Calculated properties

r²SCAN+rVV10 run on glassy SiN₁.₀₈₃ (2.539 g/cm3) (remark: a learned potential made the glass) finished: phonon entropy at room temperature = 1.37 k_B per atom, zero-point energy per atom = 102 meV atom⁻¹
r²SCAN+rVV10 run on amorphous Al61Zr39 oxide (remark: a learned potential made the glass) finished: phonon entropy at room temperature = 1.85 k_B per atom, zero-point energy per atom = 81.3 meV atom⁻¹
r²SCAN+rVV10 run on glassy germanium-tellurium-selenium (35 at.% Ge, 29 at.% Te and 36 at.% Se) (remark: a learned potential made the glass) finished: phonon entropy at room temperature = 5.14 k_B per atom, zero-point energy per atom = 24.9 meV atom⁻¹
r²SCAN+rVV10 run on glassy SiN₀.₀₉₉ (2.351 g/cm3) (remark: a learned potential made the glass) finished: phonon entropy at room temperature = 2.36 k_B per atom, zero-point energy per atom = 63.7 meV atom⁻¹
r2SCAN run on melt-quenched amorphous W₇C₃ (remark: a learned potential made the glass) finished: phonon entropy at room temperature = 3.39 k_B per atom, zero-point energy per atom = 50.8 meV atom⁻¹
r2SCAN run on melt-quenched amorphous tantalum-zirconium (53 at.% Ta and 47 at.% Zr) (remark: a learned potential made the glass; some cells are partly ordered) finished: phonon entropy at room temperature = 4.88 k_B per atom, zero-point energy per atom = 23.3 meV atom⁻¹
r²SCAN+rVV10 run on glassy Zr-doped Ta₂O₅ (8 cation % Zr) (remark: a learned potential made the glass) finished: phonon entropy at room temperature = 2.44 k_B per atom, zero-point energy per atom = 71.5 meV atom⁻¹
r²SCAN+rVV10 run on glassy Si-Ca-B-O (cation ratio Si:Ca:B = 50:29:21) (remark: a learned potential made the glass) finished: phonon entropy at room temperature = 1.90 k_B per atom, zero-point energy per atom = 98.7 meV atom⁻¹
r²SCAN+rVV10 run on glassy Si:H (9 at.% H, 2.364 g/cm3) (remark: a learned potential made the glass) finished: phonon entropy at room temperature = 2.33 k_B per atom, zero-point energy per atom = 72.5 meV atom⁻¹
r2SCAN run on melt-quenched amorphous tungsten-silicon (76 at.% W and 24 at.% Si) (remark: a learned potential made the glass) finished: phonon entropy at room temperature = 4.03 k_B per atom, zero-point energy per atom = 34.4 meV atom⁻¹
r2SCAN run on melt-quenched amorphous iron-cobalt-zirconium-boron (82 at.% Fe, 6 at.% Co, 6 at.% Zr and 6 at.% B) (remark: a learned potential made the glass) finished: phonon entropy at room temperature = 3.48 k_B per atom, zero-point energy per atom = 39.3 meV atom⁻¹
r²SCAN+rVV10 run on glassy Zn-Ga-O (cation ratio Zn:Ga = 63:37) (remark: a learned potential made the glass) finished: phonon entropy at room temperature = 2.66 k_B per atom, zero-point energy per atom = 63.1 meV atom⁻¹